When MgRuIr$_2$Ga$_4$ in R$\bar{3}$m, no. 166 is calculated with r2SCAN meta-GGA, the absorption cross section per particle volume (C$_{abs}$/V) for a small sphere immersed in water, 400 to 700 nm is 17 μm²/μm³ and the absorption cross section per particle volume (C$_{abs}$/V) for a small sphere immersed in water, 700 to 1350 nm is 5.0 μm²/μm³.
When Zn vacancy in clinopyroxene ZnSiO3 in C2/c (site 4e at 0 0.77 0.25) is calculated with r²SCAN with HSE06 band edges, the ZPL energy for electron capture by the -1 charge state is 3.25 eV, the relaxation energy E$_{rel}$ (electron capture, initial charge -1) is 1.40 eV, the mean phonon energy ħω for electron capture at q = -1 is 78 meV, the S (Huang–Rhys, lower bound) for e⁻ capture at q = -1 is 17.9, the classical electron capture barrier for charge state -1 is 0.61 eV and the peak emission energy E$_{em}$ for electron capture at charge -1 (if radiative) is 1.85 eV.
When BaZrAs2 in R-3m is calculated with r²SCAN+rVV10, the R at λ = 450 nm is 29 %, the R at λ = 550 nm is 35 %, the R at λ = 633 nm is 40 % and the R at λ = 650 nm is 41 %.
When Hf$_2$Zr$_2$Ti$_3$ in C2/m, no. 12 is calculated with r2SCAN meta-GGA, the absorption cross section per particle volume (C$_{abs}$/V) for a small sphere immersed in water, 400 to 700 nm is 13 μm²/μm³ and the absorption cross section per particle volume (C$_{abs}$/V) for a small sphere immersed in water, 700 to 1350 nm is 4.0 μm²/μm³.
We ran r²SCAN+rVV10 on SnSiTe$_3$ in P$\bar{3}$1m, no. 162 and found that its net spin moment is 0.0 Bohr magnetons per atom.
When a missing sulfur atom complexed with a tungsten atom occupying a molybdenum lattice site in 2H-molybdenum disulfide is calculated with r2SCAN meta-GGA, the (0/−) level relative to the valence band maximum is 0.65 eV.
When Mn$_3$Cr$_3$Nb$_2$O$_{16}$ in P1, no. 1 is calculated with r²SCAN+U, the average net Bader charge per Mn atom is 1.99 e, the average net Bader charge per Cr atom is 1.94 e, the average net Bader charge per Nb atom is 2.87 e and the average net Bader charge per O atom is -1.10 e.
We ran r2SCAN meta-GGA on amorphous Zr82Al12La6 oxide (remark: a learned potential made the glass) and found that its ε(0) is 22.204.
When inverse perovskite Ba$_3$GeO in Pnma, no. 62 is calculated with r²SCAN+rVV10, the √⟨u²⟩ per Cartesian component for Ba at 298 K is 0.126 Å, the √⟨u²⟩ per Cartesian component for Ge at 298 K is 0.127 Å and the √⟨u²⟩ per Cartesian component for O at 298 K is 0.114 Å.
When Hf3Ti3CoSb2 in P-62m is calculated with DFT-LDA, the DOS near E$_F$ (about ±0.4 eV) is 0.848 states/eV per atom.
When nickel trifluoride (NiF$_3$) in C2, no. 5 is calculated with HSE06 hybrid DFT, the largest sphere-integrated Ni moment magnitude is 2.22 Bohr magnetons and the largest sphere-integrated F moment magnitude is 0.11 Bohr magnetons.
When the Os(0001)–ML antimonene interface is calculated with r²SCAN+rVV10, the unrelaxed work of separation W$_{sep}$ is 1.80 J/m2, the equilibrium interlayer distance d$_{eq}$ is 2.46 Å, the contact work function is 5.48 eV and the vacuum level shift on adding the 2D layer is -1.01 eV.
We ran r2SCAN meta-GGA on SrSi7N10 in Pc and found that its Kurtz–Perry effective second-harmonic generation coefficient d$_{KP}$ is 0.77 pm/V, its maximum second-order NLO coefficient d for co-polarized fundamental and SH waves is 1.64 pm/V and its nonlinear optical Miller delta δ$_M$ is 0.030 pm/V.
We ran r2SCAN meta-GGA on Sc$_3$Ge$_2$ in R$\bar{3}$, no. 148 and found that its avg. Im ε$_{inter}$ for λ from 800 to 2500 nm is 24.
When Li$_2$CaTa$_2$O$_7$ in Cmcm, no. 63 is calculated with HSE06 hybrid DFT, the high-frequency dielectric constant is 3.94, the refractive index is 1.99, the Δn is 0.053, the reflectance in the transparent region below the gap is 0.109 and the electronic polarizability is 16.3 Å³ per formula unit.
We ran r²SCAN+rVV10 on Tl$_5$Te$_3$ in I4/mcm, no. 140 and found that its D(E$_F$) with spin-orbit interaction is 0.34 per eV per atom.
When PbSe(100)/Cu$_2$CdGeTe$_4$(001) is calculated with r²SCAN+rVV10, the work of separation is 0.52 J/m2, the minimum interfacial distance is 2.42 Å and the interface dipole potential step ΔV is -0.46 eV.
We ran HSE06 hybrid DFT on CaPtN in P4$_2$/mmc, no. 131 and found that its theoretical band gap is 0.0 eV.
We ran r2SCAN meta-GGA on Ni$_6$GaGe in Fm$\bar{3}$m, no. 225 (remark: metallic, and in good metals electrons carry most of the heat) and found that its B/G is 2.10, its longitudinal wave speed c$_L$ is 6.06 km/s, its speed of sound (transverse waves) is 3.27 km/s, its Debye-averaged speed of sound is 3.65 km/s, its Debye characteristic temperature is 488 K and its minimum phonon thermal conductivity is 1.4 W m-1 K-1.
We ran PBE+U on Na$_6$CrNi$_5$O$_{12}$ in P$\bar{1}$, no. 2 and found that its length of lattice vector a is 5.541 Å, its unit-cell parameter b is 6.068 Å and its lattice constant c is 7.934 Å.
We ran HSE06 hybrid DFT on RbPb$_2$Ta$_3$O$_{10}$ in P4/mmm, no. 123 and found that its theoretical E$_g$^dir is 4.11 eV, its theoretical fundamental gap including spin–orbit effects is 3.13 eV and its theoretical direct band gap with SOC is 4.08 eV.
We ran r²SCAN with spin–orbit coupling on holes in Ba4Mg(CN2)4F2 in P21/c and found that its Seebeck coefficient at 600 K and a carrier concentration of 1e+18 cm⁻³ is 700 uV/K, its Seebeck coefficient at 600 K and a carrier concentration of 1e+19 cm⁻³ is 502 uV/K, its Seebeck coefficient at 600 K and a carrier concentration of 1e+20 cm⁻³ is 305 uV/K and its Seebeck coefficient at 600 K and a carrier concentration of 1e+21 cm⁻³ is 118 uV/K.
We ran r2SCAN meta-GGA on ZnGaAlSe4 in I-4 (at 300 K) and found that its ω at 50% κ$_{ph}$ accumulation is 42 cm^-1 and its ω at 90% κ$_{ph}$ accumulation is 72 cm^-1.
We ran DFT (PBEsol) on ordered In$_{0.75}$Ga$_{0.25}$P$_{0.25}$As$_{0.75}$ in P3m1, no. 156 (+1.5% (0001) biaxial strain, out-of-plane dimension fixed) and found that its total energy per atom referenced to zero strain is 5.011 meV atom⁻¹ and its mean biaxial stress (tension positive) is 2.035 GPa.